| crystal | symmetry | method | result |
|---|---|---|---|
| Sn2AgLiBr6 | R3, #146 | r²SCAN+rVV10 | calculated least direct gap 3.05 eV; calculated band gap with spin-orbit coupling 2.79 eV |
| KNaFeSi4O10 | P-1 | r²SCAN+U | calculated least direct gap 2.67 eV |
| Sn2GeRuS4 | Cc | HSE06 | calculated least direct gap 1.65 eV |
| BiBaO3 | R-3, #148 | HSE06 | calculated least direct gap 2.44 eV |